Simulation summary

## Ba2BiInS5 in Cmc2_1
r2SCAN+rVV10 and r2SCAN results
remark: signs depend on the cell's orientation
piezoelectric stress coefficient (e15): 0.44 C/m²
piezoelectric stress coefficient (e24): 0.15 C/m²
piezoelectric stress coefficient (e31): 0.05 C/m²
piezoelectric stress coefficient (e32): 0.34 C/m²
piezoelectric stress coefficient (e33): -0.08 C/m²

## BaAgPdF6 in P1
r2SCAN and HSE06 results
remark: signs depend on the cell's orientation
piezoelectric stress coefficient (e11): -0.06 C/m²
piezoelectric stress coefficient (e12): -0.31 C/m²
piezoelectric stress coefficient (e13): -0.23 C/m²
piezoelectric stress coefficient (e14): 0.01 C/m²
piezoelectric stress coefficient (e15): 0.04 C/m²
piezoelectric stress coefficient (e16): 0.10 C/m²

## 21H-SiC in P3m1
r²SCAN results
remark: signs depend on the cell's orientation
piezoelectric stress coefficient (e15): 0.03 C/m²
piezoelectric stress coefficient (e22): -0.01 C/m²
piezoelectric stress coefficient (e31): 0.00 C/m²
piezoelectric stress coefficient (e33): 0.02 C/m²

## ordered Hg0.5Zn0.5Se in P-4m2
r2SCAN+rVV10 and r2SCAN results
remark: signs depend on the cell's orientation
piezoelectric stress coefficient (e15): -0.51 C/m²
piezoelectric stress coefficient (e31): -0.19 C/m²

## Cu2ZnSiSeS3 in Cm
r²SCAN results
remark: signs depend on the cell's orientation
piezoelectric stress coefficient (e31): 0.08 C/m²
piezoelectric stress coefficient (e32): -0.03 C/m²
piezoelectric stress coefficient (e33): 0.07 C/m²
piezoelectric stress coefficient (e35): 0.00 C/m²

## ordered Bi2Te2.5S0.5 in Cm
r2SCAN+rVV10 and r2SCAN results
remark: signs depend on the cell's orientation
piezoelectric stress coefficient (e11): -0.31 C/m²
piezoelectric stress coefficient (e12): -0.14 C/m²
piezoelectric stress coefficient (e13): -0.10 C/m²
piezoelectric stress coefficient (e15): 0.00 C/m²
piezoelectric stress coefficient (e24): 0.27 C/m²
piezoelectric stress coefficient (e26): -0.34 C/m²

## TiNbO4 in I4_1md
PBEsol+U results
remark: signs depend on the cell's orientation
piezoelectric stress coefficient (e15): -1.35 C/m²
piezoelectric stress coefficient (e31): 0.03 C/m²
piezoelectric stress coefficient (e33): -0.41 C/m²

## InSbS in Cm
r2SCAN+rVV10 and r2SCAN results
remark: signs depend on the cell's orientation
piezoelectric stress coefficient (e11): -0.19 C/m²
piezoelectric stress coefficient (e12): 0.07 C/m²
piezoelectric stress coefficient (e13): 0.04 C/m²
piezoelectric stress coefficient (e15): -0.18 C/m²
piezoelectric stress coefficient (e24): -0.60 C/m²
piezoelectric stress coefficient (e26): -0.15 C/m²

## In3AsSe2S in Pmn2_1
r2SCAN+rVV10 and r2SCAN results
remark: signs depend on the cell's orientation
piezoelectric stress coefficient (e15): -0.16 C/m²
piezoelectric stress coefficient (e24): -0.29 C/m²
piezoelectric stress coefficient (e31): 0.08 C/m²
piezoelectric stress coefficient (e32): -0.15 C/m²
piezoelectric stress coefficient (e33): 0.01 C/m²

## LiC5H3O4N2·H2O in P1
r2SCAN+rVV10 and r2SCAN results
remark: signs depend on the cell's orientation
piezoelectric stress coefficient (e11): 0.17 C/m²
piezoelectric stress coefficient (e12): 0.10 C/m²
piezoelectric stress coefficient (e13): -0.06 C/m²
piezoelectric stress coefficient (e14): -0.09 C/m²
piezoelectric stress coefficient (e15): -0.12 C/m²
piezoelectric stress coefficient (e16): 0.13 C/m²

## AgPSe2 in P2_12_12_1
r2SCAN+rVV10 and r2SCAN results
remark: signs depend on the cell's orientation
piezoelectric stress coefficient (e14): -0.02 C/m²
piezoelectric stress coefficient (e25): -0.04 C/m²
piezoelectric stress coefficient (e36): -0.04 C/m²

## ordered MoTe0.5Se1.5 in P3m1
r2SCAN+rVV10 and r2SCAN results
remark: signs depend on the cell's orientation
piezoelectric stress coefficient (e15): -0.03 C/m²
piezoelectric stress coefficient (e22): 0.04 C/m²
piezoelectric stress coefficient (e31): -0.02 C/m²
piezoelectric stress coefficient (e33): -0.16 C/m²